Simulation summary

crystal & space group & theory & result \\
\hline
NbCoPd & Cmcm & r2SCAN meta-GGA & intraband plasma frequency 3.46 eV; root-mean-square Fermi velocity 3.42 ×10⁵ m/s; resistivity–mean free path product (ρλ) 15.0 ×10⁻¹⁶ Ω m²; minimum unscreened plasma frequency 3.08 eV; ωp,max 3.69 eV; best-axis ρλ 13.7 ×10⁻¹⁶ Ω m² \\
NaPdO(AsO4) & C2/c & r2SCAN meta-GGA & intraband plasma frequency 0.85 eV; root-mean-square Fermi velocity 1.27 ×10⁵ m/s; resistivity–mean free path product (ρλ) 91.8 ×10⁻¹⁶ Ω m²; minimum unscreened plasma frequency 0.78 eV; ωp,max 0.96 eV; best-axis ρλ 74.7 ×10⁻¹⁶ Ω m² \\
InZn3Pt4Ca2 & P-4m2, #115 & r2SCAN meta-GGA & intraband plasma frequency 4.56 eV; root-mean-square Fermi velocity 6.92 ×10⁵ m/s; resistivity–mean free path product (ρλ) 17.0 ×10⁻¹⁶ Ω m²; minimum unscreened plasma frequency 4.28 eV; ωp,max 4.69 eV; best-axis ρλ 15.9 ×10⁻¹⁶ Ω m² \\
Al3Y2Si & Pmm2, #25 & r2SCAN meta-GGA & intraband plasma frequency 3.58 eV; root-mean-square Fermi velocity 5.24 ×10⁵ m/s; resistivity–mean free path product (ρλ) 22.0 ×10⁻¹⁶ Ω m²; minimum unscreened plasma frequency 2.99 eV; ωp,max 3.96 eV; best-axis ρλ 18.5 ×10⁻¹⁶ Ω m² \\
Sc6ZnP2 & P-62m & r2SCAN meta-GGA & intraband plasma frequency 1.98 eV; root-mean-square Fermi velocity 2.56 ×10⁵ m/s; resistivity–mean free path product (ρλ) 34.5 ×10⁻¹⁶ Ω m²; minimum unscreened plasma frequency 1.64 eV; ωp,max 2.54 eV; best-axis ρλ 21.6 ×10⁻¹⁶ Ω m² \\
Al2PdMg & Cmcm, #63 & r2SCAN meta-GGA & intraband plasma frequency 5.97 eV; root-mean-square Fermi velocity 8.93 ×10⁵ m/s; resistivity–mean free path product (ρλ) 13.1 ×10⁻¹⁶ Ω m²; minimum unscreened plasma frequency 4.60 eV; ωp,max 6.68 eV; best-axis ρλ 11.0 ×10⁻¹⁶ Ω m² \\
Zn6AuPt2 & C2/m, #12 & r2SCAN meta-GGA & intraband plasma frequency 6.49 eV; root-mean-square Fermi velocity 9.84 ×10⁵ m/s; resistivity–mean free path product (ρλ) 12.2 ×10⁻¹⁶ Ω m²; minimum unscreened plasma frequency 5.92 eV; ωp,max 7.48 eV; best-axis ρλ 9.30 ×10⁻¹⁶ Ω m² \\
Ru6ScY5 & Immm, #71 & r2SCAN meta-GGA & intraband plasma frequency 6.07 eV; root-mean-square Fermi velocity 6.65 ×10⁵ m/s; resistivity–mean free path product (ρλ) 9.45 ×10⁻¹⁶ Ω m²; minimum unscreened plasma frequency 5.72 eV; ωp,max 6.48 eV; best-axis ρλ 8.40 ×10⁻¹⁶ Ω m² \\
Sn3Zr5Te & P63/mcm, #193 & r2SCAN meta-GGA & intraband plasma frequency 2.25 eV; root-mean-square Fermi velocity 3.69 ×10⁵ m/s; resistivity–mean free path product (ρλ) 38.3 ×10⁻¹⁶ Ω m²; minimum unscreened plasma frequency 1.94 eV; ωp,max 2.77 eV; best-axis ρλ 26.1 ×10⁻¹⁶ Ω m² \\
NbPtNiO6 & P42nm, #102 & r2SCAN+U & intraband plasma frequency 0.93 eV; root-mean-square Fermi velocity 1.16 ×10⁵ m/s; resistivity–mean free path product (ρλ) 70.7 ×10⁻¹⁶ Ω m²; minimum unscreened plasma frequency 0.87 eV; ωp,max 1.04 eV; best-axis ρλ 54.6 ×10⁻¹⁶ Ω m² \\
FeOTe & Cmmm, #65 & r2SCAN meta-GGA & intraband plasma frequency 4.53 eV; root-mean-square Fermi velocity 4.81 ×10⁵ m/s; resistivity–mean free path product (ρλ) 15.0 ×10⁻¹⁶ Ω m²; minimum unscreened plasma frequency 0.89 eV; ωp,max 5.90 eV; best-axis ρλ 8.99 ×10⁻¹⁶ Ω m² \\
Ga3IrRh2 & P4/mmm, #123 & r2SCAN meta-GGA & intraband plasma frequency 4.67 eV; root-mean-square Fermi velocity 6.32 ×10⁵ m/s; resistivity–mean free path product (ρλ) 17.1 ×10⁻¹⁶ Ω m²; minimum unscreened plasma frequency 4.49 eV; ωp,max 4.76 eV; best-axis ρλ 16.2 ×10⁻¹⁶ Ω m² \\
Al3Sc7 & Immm, #71 & r2SCAN meta-GGA & intraband plasma frequency 2.13 eV; root-mean-square Fermi velocity 2.11 ×10⁵ m/s; resistivity–mean free path product (ρλ) 26.1 ×10⁻¹⁶ Ω m²; minimum unscreened plasma frequency 1.78 eV; ωp,max 2.40 eV; best-axis ρλ 21.7 ×10⁻¹⁶ Ω m² \\
Pd5Ca2As2 & P4/mmm, #123 & r2SCAN meta-GGA & intraband plasma frequency 3.73 eV; root-mean-square Fermi velocity 5.27 ×10⁵ m/s; resistivity–mean free path product (ρλ) 20.1 ×10⁻¹⁶ Ω m²; minimum unscreened plasma frequency 3.64 eV; ωp,max 3.90 eV; best-axis ρλ 20.0 ×10⁻¹⁶ Ω m² \\
Ba2CaMg3Sn4 & P-4m2 & r2SCAN meta-GGA & intraband plasma frequency 3.65 eV; root-mean-square Fermi velocity 6.88 ×10⁵ m/s; resistivity–mean free path product (ρλ) 33.4 ×10⁻¹⁶ Ω m²; minimum unscreened plasma frequency 0.47 eV; ωp,max 4.46 eV; best-axis ρλ 22.7 ×10⁻¹⁶ Ω m² \\
Ir2HfMg & Fm-3m, #225 & r2SCAN meta-GGA & intraband plasma frequency 1.55 eV; root-mean-square Fermi velocity 5.34 ×10⁵ m/s; resistivity–mean free path product (ρλ) 114 ×10⁻¹⁶ Ω m² \\